First-principles data

crystal & space group & system & method & result \\
\hline
PtP₂O₆F₂ & P3̄, No. 147 & for T = 300 K & r2SCAN+rVV10 & lattice thermal conductivity 7.3 W/(m·K); κ_lat without phonon-isotope scattering 7.3 W/(m·K); κ_L at 100 nm grain size 4.2 W/(m·K); lattice component of thermal diffusivity 3.4 mm²/s; isochoric heat capacity Cv 2.17 MJ/(m³ K); heat-capacity-weighted anharmonic linewidth (% of frequency) 1.9 \\
cubic Cu₃B₇O₁₃Br & - & for T = 300 K & r²SCAN & lattice thermal conductivity 2.2 W/(m·K); κ_lat without phonon-isotope scattering 2.2 W/(m·K); κ_L at 100 nm grain size 2.1 W/(m·K); lattice component of thermal diffusivity 0.86 mm²/s; isochoric heat capacity Cv 2.55 MJ/(m³ K); heat-capacity-weighted anharmonic linewidth (% of frequency) 7.8 \\
YSb₅O₁₂ & R3̄m, No. 166 & for T = 300 K & r²SCAN & lattice thermal conductivity 1.3 W/(m·K); κ_lat without phonon-isotope scattering 1.3 W/(m·K); κ_L at 100 nm grain size 1.2 W/(m·K); lattice component of thermal diffusivity 0.55 mm²/s; isochoric heat capacity Cv 2.31 MJ/(m³ K); heat-capacity-weighted anharmonic linewidth (% of frequency) 7.5 \\
HgZnTe2 & Pmn21 & at 300 K & r2SCAN+rVV10 & κ_L along a 1.3 W/(m·K); κ_lat (b axis) 0.80 W/(m·K); lattice thermal conductivity κ_l in the c direction 0.96 W/(m·K) \\
ZrF₄ & P2₁/c, No. 14 & for T = 600 K & r²SCAN & lattice thermal conductivity 2.4 W/(m·K); κ_lat without phonon-isotope scattering 2.4 W/(m·K); κ_L at 100 nm grain size 2.2 W/(m·K); lattice component of thermal diffusivity 0.73 mm²/s; isochoric heat capacity Cv 3.27 MJ/(m³ K); heat-capacity-weighted anharmonic linewidth (% of frequency) 6.0 \\
MnCa₃N₃ & Cmcm, No. 63 & for T = 600 K & r²SCAN & κ_L along a 3.2 W/(m·K); κ_lat (b axis) 3.7 W/(m·K); lattice thermal conductivity κ_l in the c direction 4.4 W/(m·K) \\
LaBS₃ & Pna2₁, No. 33 & for T = 600 K & r²SCAN & lattice thermal conductivity 0.89 W/(m·K); κ_lat without phonon-isotope scattering 0.90 W/(m·K); κ_L at 100 nm grain size 0.78 W/(m·K); lattice component of thermal diffusivity 0.49 mm²/s; isochoric heat capacity Cv 1.83 MJ/(m³ K); heat-capacity-weighted anharmonic linewidth (% of frequency) 4.9 \\
MnNiMg₁₄O₁₆ & Pmmm, No. 47 & for T = 300 K & r2SCAN+U & κ_L along a 30 W/(m·K); κ_lat (b axis) 31 W/(m·K); lattice thermal conductivity κ_l in the c direction 27 W/(m·K) \\